DFT results

Q: What does r²SCAN+rVV10 give for Ru(10-10) deposited on NaYS2(10-14), coincidence cell 2 (remark: this method failed a lab check: work of separation)?
A: The work of separation is 1.72 J/m².

Q: What does r²SCAN with HSE06 band edges give for Zn substituting for Ga in orthorhombic Ga2S3 [Imm2, #44] (in the growth regime where the defect forms most readily) (remark: further charges may be stable)?
A: The formation energy with Fermi level at valence band top (charge 0) is 0.64 eV and the formation energy with Fermi level at valence band top (charge -1) is 1.46 eV.

Q: What does r²SCAN+U give for monoclinic RhNiAg2F8 [P2/m, #10]?
A: The magnetisation is 0.070 T and the spin polarisation at Fermi level is 99 %.

Q: What does Boltzmann equation in r²SCAN+rVV10 give for MgCdZn2Se4 [I-42m]?
A: The share of the lattice thermal conductivity that is tunnelling between modes at 300 K by the Boltzmann equation in r2SCAN is 1.52 %, the ratio of the lattice thermal conductivity in r2SCAN with dispersion forces at 300 K in the best direction to that in the worst is 1.11, the lattice thermal conductivity in r2SCAN with dispersion forces at 300 K in the worst direction is 6.58 W/(m K), the mean width of the phonons, as a share of their frequency, in r2SCAN with dispersion forces at 300 K is 1.1 % and the mean lattice thermal conductivity at 300 K by the Boltzmann equation in r2SCAN is 7.07 W/(m K).

Task: estimate the r2SCAN meta-GGA result for monoclinic CsB7O12H2 [C2/c, #15].
Answer: calculated band gap 6.56 eV

Q: What does r²SCAN+U give for NaPuO(PO4) [C2/c]?
A: The site moments (Pu) is 3.48 μB.

Task: estimate the r2SCAN meta-GGA result for tetragonal Ga4ZnNi3La2 [P-4m2, #115].
Answer: resistivity times mean free path along worst axis 22.3 ×10⁻¹⁶ Ω m²

Task: estimate the r2SCAN meta-GGA result for ScHf2NbN4 [P2/m].
Answer: states at the Fermi level per eV per atom of its element (Sc 3d) 0.30, states at the Fermi level per eV per atom of its element (Hf 5d) 0.29, states at the Fermi level per eV per atom of its element (Nb 4d) 1.13 and states at the Fermi level per eV per atom of its element (N 2p) 0.11